## Fe2P (I4/mcm)
PBEsol results
volume of the unit cell (Z = 4): 127.8 Å³

## Fe5Pd (P4/mmm)
r²SCAN results
volume of the unit cell (6 atoms): 74.64 Å³

## KHS (I4/m)
r2SCAN+rVV10 results
volume of the unit cell (Z = 8): 475.9 Å³

## RbTlCl4 (I41/a)
r2SCAN+rVV10 results
volume of the unit cell: 762.5 Å³
number of formula units Z: 4

## TmIn3 (Pm-3m)
r²SCAN results
volume of the unit cell: 95.72 Å³
number of atoms in the cell: 4

## Ge2Te2Se (Cmc21)
r²SCAN results
volume of the unit cell (20 atoms): 535.3 Å³

## trilithium arsenide (P63/mmc)
PBEsol results
volume of the unit cell: 125.5 Å³
number of formula units Z: 2
volume per atom: 15.69 Å³

## VTa2N3 (R32)
LAK results
volume of the unit cell (hexagonal axes, Z = 3): 186.8 Å³